compound	symmetry	theory	result
hexagonal HgNi₄O₅	No. 194	r²SCAN+U	shear modulus 35 GPa; Young's modulus (Y) 99 GPa
tetragonal Fe₄Ni₃Cu	No. 139	r²SCAN	shear modulus 83 GPa; Young's modulus (Y) 217 GPa
orthorhombic Mg₂TeO₅	No. 63	r²SCAN	shear modulus 67 GPa; Young's modulus (Y) 172 GPa
trigonal BaMnP₂Se₈	No. 147	r²SCAN+rVV10	shear modulus 24.6 GPa; Young's modulus (Y) 59.8 GPa; Poisson ratio (ν) 0.22; mass density 5.00 g/cm³; bulk modulus under hydrostatic loading 34.8 GPa; AU 0.40
Sc3Bi2Se	C2/m	r²SCAN+rVV10	shear modulus 42.6 GPa; Young's modulus (Y) 107 GPa; Poisson ratio (ν) 0.25; mass density 7.14 g/cm³; bulk modulus under hydrostatic loading 71.5 GPa; AU 0.88
hexagonal LaScZn₄	No. 191	r²SCAN	shear modulus 45.4 GPa; Young's modulus (Y) 113 GPa; Poisson ratio (ν) 0.25; mass density 6.12 g/cm³; bulk modulus under hydrostatic loading 73.7 GPa; AU 0.45
cubic LiPdAl₂	No. 225	r²SCAN	shear modulus 63 GPa; Young's modulus (Y) 160 GPa
orthorhombic HfZrAs	No. 62	r²SCAN	shear modulus 66 GPa; Young's modulus (Y) 169 GPa
rhombohedral Na₄GaVO₄	No. 166	r²SCAN	shear modulus 21 GPa; Young's modulus (Y) 56 GPa
orthorhombic HfCuGaAl	No. 47	r²SCAN	shear modulus 78.6 GPa; Young's modulus (Y) 196 GPa; Poisson ratio (ν) 0.24; mass density 8.96 g/cm³; bulk modulus under hydrostatic loading 127 GPa; AU 0.19
rhombohedral Mg₂InTaO₆	No. 146	r²SCAN	shear modulus 86 GPa; Young's modulus (Y) 222 GPa
HgZnS2	I-42d	r²SCAN	shear modulus 23.8 GPa; Young's modulus (Y) 63.8 GPa; Poisson ratio (ν) 0.34; mass density 6.09 g/cm³; bulk modulus under hydrostatic loading 68.1 GPa; AU 1.0
L21 Fe₂TiSb	-	r²SCAN	shear modulus 92 GPa; Young's modulus (Y) 230 GPa
tetragonal ZnMn₃Te₄	No. 129	r²SCAN+rVV10	shear modulus 14 GPa; Young's modulus (Y) 34 GPa
LaNiPt2Al4	R-3m	r²SCAN	shear modulus 41.9 GPa; Young's modulus (Y) 112 GPa; Poisson ratio (ν) 0.33; mass density 8.25 g/cm³; bulk modulus under hydrostatic loading 107 GPa; AU 4.1
orthorhombic SrYCr₂O₈	No. 22	r²SCAN+U	shear modulus 35.9 GPa; Young's modulus (Y) 96.9 GPa; Poisson ratio (ν) 0.35; mass density 4.04 g/cm³; bulk modulus under hydrostatic loading 105 GPa; AU 4.5